Task: estimate the r2SCAN meta-GGA result for tetragonal CsLuO₂ (I-42d).
Answer: K 45 GPa, shear modulus of elasticity 16 GPa and elastic modulus 43 GPa

Q: What does the learned potential PET-MAD (at r2SCAN's structures) give for CaNb2N2 (R-3m)?
A: The formation energy predicted by a machine-learning potential is -1.143 eV/atom, the ΔE vs. the mixture or the other trial (MLIP) is 22 meV/atom and the pressure predicted by a machine-learning interatomic potential for the DFT-relaxed cell is -0.4 GPa.

Task: estimate the r2SCAN+rVV10 result for orthorhombic Ba₂Ca₂Sb₂Te (P2₁2₁2₁).
Answer: net spin moment 0.00 μ_B/atom

Task: estimate the PBE+D3 result for Ga3AlP2As2 (Pmm2).
Answer: calculated bandgap energy 1.07 eV

Q: What does r2SCAN, for the best-conducting or the mean polarisation give for rhombohedral Ca₂PdSiI (R3m) (wavelength: 633, thickness: 10)?
A: The lowest plasmon energy for the most conductive or the average polarisation is 14.22 eV and the ħω at interband Im ε = 1 (best-conducting or mean polarization) is 0.54 eV.

Q: What does r2SCAN meta-GGA give for monoclinic Eu₂SiO₄ (C2/m)?
A: The shear modulus of elasticity is 38 GPa and the elastic modulus is 102 GPa.

Task: estimate the mBJ result for Ga6As5N (P31m).
Answer: calculated bandgap energy 0.64 eV

Task: estimate the DFT (PBEsol) result for ThSi2-type BaGe₂.
Answer: logarithmic average phonon frequency ω_log 9.6 meV, London penetration depth λ_L in the clean limit 96 nm, coherence length ξ of the defect-free superconductor 71 nm, relative spread of the superconducting gap Δ_k across the Fermi surface 31 % and λ_ep⟨(ħω)²⟩ 114 meV²

Task: estimate the r2SCAN meta-GGA result for tetragonal Be₅Cl₆F₄ (I-4).
Answer: crystal density 1.59 g/cc, energy above the lowest-energy combination of other phases 6 meV/atom and cohesive energy of the solid 4.38 eV/atom

Q: What does DFT (PBE) give for cubic NaBa₄B₃N₆ (Im-3m)?
A: The E_f is -0.98 eV/atom.

Q: What does r2SCAN+D4 give for Ge2I3Cl (P3m1)?
A: The calculated bandgap energy is 1.85 eV.

Q: What does r2SCAN meta-GGA give for the (021) surface plane of orthorhombic TmPdGe (Imm2)?
A: The surface energy is 1.48 J/m2.

Task: estimate the DFT-LDA result for alpha-AlH₃ (at 1.5 GPa).
Answer: arithmetic mean of the Voigt and Reuss shear moduli 53.38 GPa, polycrystalline Young's modulus (Hill) 117.8 GPa, elastic stiffness c11 107.2 GPa, elastic stiffness c12 -0.83 GPa and elastic stiffness c13 26.36 GPa

Q: What does HSE06 hybrid DFT give for monoclinic TiGeTe₆ (C2/m)?
A: The calculated bandgap energy is 0.00 eV.

Task: estimate the DFT (PBEsol) result for trigonal GaAl₂PN₂ (P3m1) (remark: without LO-TO splitting).
Answer: highest Γ-point phonon frequency 701 cm-1

Task: estimate the r2SCAN meta-GGA result for cubic Rh₃CdB (Pm-3m).
Answer: crystal density 10.35 g/cc, energy above the lowest-energy combination of other phases 24 meV/atom, cohesive energy of the solid 4.95 eV/atom and D(E_F) 0.82 per eV per atom